Simulation summary

Formula; Symmetry; Theory; Distance to the convex hull [meV/atom]; Cohesive energy Ec [eV atom⁻¹]; Density [g/cc]; Spin-orbit-corrected formation energy per atom [eV atom⁻¹]
PbYGaCl6; No. 102; r2SCAN+rVV10; 94; 3.84; 3.45; -1.769